{"compound": "Al₉Bi₂Sb₉", "space_group": "R3m", "method": "DFT-r2SCAN", "remark": "with spin-orbit coupling", "signed distance to the hull of all other phases (positive above) [meV per atom]": 42}